formula & symmetry & system & method & remark & result \\
\hline
InCuSb2 & Cmmm & - & GGA-PBEsol & - & lowest optical phonon at the zone centre (negative if imaginary) 45.93 cm⁻¹ \\
beryllium zinc cadmium telluride BeZn$_2$CdTe$_4$ & Pm & - & HSE & - & lowest optical phonon at the zone centre (negative if imaginary) 44.12 cm⁻¹ \\
Pt-Ag-Cu-Al compound PtAg$_2$CuAl$_4$ & P3m1 & - & GGA-PBEsol & - & lowest optical phonon at the zone centre (negative if imaginary) 24.34 cm⁻¹ \\
Sc3RuAg2 & P4/mmm & - & PET-OMat-S (machine-learned potential) & - & lowest optical phonon at the zone centre (negative if imaginary) 73.77 cm⁻¹ \\
CdCrF6 & R-3 & on the lattice of ZnCrF6 & GGA-PBEsol & - & lowest optical phonon at the zone centre (negative if imaginary) 115.8 cm⁻¹ \\
Co-Al-Pb compound CoAlPb & Pnma & - & PET-OMat-S (machine-learned potential) & - & lowest optical phonon at the zone centre (negative if imaginary) 34.83 cm⁻¹ \\
trigonal barium disilicide & P$\bar{3}$m1 & (10$\bar{1}$0) biaxial strain, ε = +1.5% & r²SCAN & - & lowest optical phonon at the zone centre (negative if imaginary) 132.2 cm⁻¹ \\
scheelite-type lutetium orthovanadate & I4$_1$/a & at a pressure of 5 GPa & r²SCAN & - & lowest optical phonon at the zone centre (negative if imaginary) 119.1 cm⁻¹ \\
CaGe$_2$O$_5$ & P$\bar{1}$ & (100) biaxial strain, ε = -2% & rigid-ion Morse (force field) & - & lowest optical phonon at the zone centre (negative if imaginary) 77.04 cm⁻¹ \\
strontium orthostannate & Cmce & - & r²SCAN & - & lowest optical phonon at the zone centre (negative if imaginary) 17.49 cm⁻¹ \\
palmierite-type strontium orthovanadate & - & (0001) biaxial strain, ε = -2.4% & GGA-PBEsol & - & lowest optical phonon at the zone centre (negative if imaginary) -54.90 cm⁻¹; mean electronic relative permittivity 3.998; long-wavelength refractive index (mean over directions) 2.000; birefringence (extraordinary less ordinary index) 0.008 \\
platinum diantimonide & Pnnm & - & HSE & - & lowest optical phonon at the zone centre (negative if imaginary) 78.80 cm⁻¹ \\
zirconium molybdenum sulfide ZrMoS$_4$ & Pmmn & - & optB88-vdW & - & lowest optical phonon at the zone centre (negative if imaginary) 25.67 cm⁻¹ \\
TiNH & F-43m & - & B1WC & doubtful & lowest optical phonon at the zone centre (negative if imaginary) 21.77 cm⁻¹ \\
yttrium zirconium titanium phosphide YZrTi$_2$P$_2$ & I4mm & - & GGA-PBEsol & - & lowest optical phonon at the zone centre (negative if imaginary) 148.6 cm⁻¹ \\
Ba$_3$GaO$_4$F & I4/mcm & - & r²SCAN & - & lowest optical phonon at the zone centre (negative if imaginary) 37.94 cm⁻¹ \\